First-principles data

CaBi2O4 (calcium bismuth oxide) in C2/c, interstitial Ca (Ca_i), in the growth that favours it most by r2SCAN with HSE06 band edges → defect formation energy at mid-gap 1.71 eV